DFT results

Within r2SCAN+rVV10, BaMgHgAs2 in #119 is found to have a unit cell volume of 255.8 Å³ and a number of formula units Z of 2. LaCu6Ti4Ru4O24 in #25 was studied in r2SCAN, where its unit cell volume (39 atoms) equals 405.2 Å³ and its volume per atom equals 10.39 Å³. BO in Pnnm was studied in r2SCAN, where its unit cell volume (Z = 4) equals 87.68 Å³ and its volume per atom equals 10.96 Å³. Within PBEsol, cesium orthoborate in #176 is found to have a unit cell volume (Z = 2) of 403.6 Å³. Within r2SCAN, Ti2HgN in P63/mmc is found to have a unit cell volume of 113.3 Å³ and a number of formula units Z of 2. PdS2Cl2 in #12 was studied in r2SCAN+D3(BJ), where its unit cell volume equals 206.8 Å³ and its number of atoms in the cell equals 10. LaAlO3 in Imma was studied in MACE-MPA-0 (machine-learned potential), where its unit cell volume (Z = 4) equals 223.5 Å³. Within r2SCAN+rVV10, Rb2CaThS4 in P2/m is found to have a unit cell volume (Z = 1) of 229.7 Å³. Within PET-OMAD-S (machine-learned potential), Ga2TeS in #123 is found to have a unit cell volume (4 atoms) of 85.05 Å³. Within SevenNet-l3i5 (machine-learned potential), IrAgCd4Al2 in #160 is found to have a unit cell volume (hexagonal axes) of 487.0 Å³ and a number of atoms in the cell of 24. sperrylite (platinum diarsenide) was studied in HSE06, where its unit cell volume equals 213.8 Å³ and its number of atoms in the cell equals 12. Ir4CuAuZn6 in #10 was studied in r2SCAN+SOC, where its unit cell volume (Z = 1) equals 163.8 Å³ and its volume per atom equals 13.65 Å³. Within r2SCAN, CdZnTe2 in Pmn21 is found to have a unit cell volume of 254.1 Å³, a number of atoms in the cell of 8 and a volume per atom of 31.77 Å³. Within rVV10, Ge2Sc2Te5 in #164 is found to have a unit cell volume (9 atoms) of 267.8 Å³. Within r2SCAN, RbCaICl2 in Cmcm is found to have a unit cell volume (Z = 4) of 679.8 Å³ and a volume per atom of 33.99 Å³. YBiO3 in #161 was studied in HSE06, where its unit cell volume (hexagonal axes, Z = 6) equals 490.5 Å³. Within LDA, Sr2SeI2 in #164 is found to have a unit cell volume (5 atoms) of 180.2 Å³. SmPd2Al3 in #191 was studied in PBE, where its unit cell volume (Z = 1) equals 108.7 Å³ and its volume per atom equals 18.12 Å³. Within r2SCAN, CaRh6Si3As in P-6m2 is found to have a unit cell volume of 161.7 Å³ and a number of atoms in the cell of 11. Dy2Co2In in #65 was studied in r2SCAN, where its unit cell volume (10 atoms) equals 207.5 Å³ and its volume per atom equals 20.75 Å³. La2ZrTaGe2 in #71 was studied in r2SCAN, where its unit cell volume equals 294.5 Å³, its number of formula units Z equals 2 and its volume per atom equals 24.54 Å³. Within SCAN, ScCuZnAl in #216 is found to have a unit cell volume of 241.5 Å³, a number of atoms in the cell of 16 and a volume per atom of 15.10 Å³. CsRb2MoCl8 in #10 was studied in r2SCAN+U+rVV10, where its unit cell volume (12 atoms) equals 347.2 Å³. Na2LiSbSe4 in #82 was studied in SevenNet-l3i5 (machine-learned potential), where its unit cell volume (16 atoms) equals 449.0 Å³.